Calculated properties

Compound, Space group, Functional, Cv (T = 50 K) [J/(mol K)], Cv (T = 100 K) [J/(mol K)], Cv (T = 200 K) [J/(mol K)], Cv (T = 298 K) [J/(mol K)], Cv (T = 600 K) [J/(mol K)], Cv (T = 1000 K) [J/(mol K)]
BaNdInO4, P21/c, DFT-r2SCAN, 37.1, 80.5, 128.1, 149.1, 167.3, 171.5
Nd3MnGaS7, "P63, No. 173", DFT-r2SCAN, 77, 170, 251, 276, 293, 298
V4Fe2Si5, "Ibam, No. 72", DFT-r2SCAN, 22, 98, 195, 232, 263, 271
tetragonal perovskite TiSnO3, -, DFT-r2SCAN, 22.5, 49.0, 83.5, 100.0, 117.0, 121.5
KGe3TaO9, "P-6c2, No. 188", DFT-r2SCAN, 59, 125, 207, 256, 316, 336
Ba(OH)2·H2O, "Pmc21, No. 26", r2SCAN+rVV10, 24.8, 57.6, 93.6, 114.4, 144.8, 163.2
K6CoSe4, P63mc, r2SCAN+rVV10, 123, 214, 257, 266, 273, 274
LaRh2B2C, "I4/mmm, No. 139", DFT-r2SCAN, 25.8, 59.4, 98.4, 117.6, 138.0, 145.2